When NaK₂AsO₄ (space group #11) is calculated with r2SCAN, the CBM effective mass is 0.48 m_0. When VBa₂O₃F (space group #59) is calculated with r2SCAN+U, the CBM effective mass is 3.70 m_0. We ran r2SCAN+U on TiGaMgO₄ (space group #91) and found that its CBM effective mass is 4.80 m_0. When C₁₂H₂₀N₁₀O₆Zn (space group #2) is calculated with r2SCAN+rVV10, the CBM effective mass is 18.00 m_0. We ran r2SCAN+rVV10 on C₄H₆N₆S₃ (space group #15) (remark: doubtful) and found that its CBM effective mass is 5.53 m_0. When PrRbHP₃O₁₀ (space group #2) is calculated with r2SCAN, the CBM effective mass is 0.56 m_0. We ran r2SCAN on BiNa₆RbO₆ (space group #166) and found that its CBM effective mass is 0.39 m_0. When MgCaB₁₂ (space group #123) is calculated with r2SCAN, the CBM effective mass is 0.30 m_0.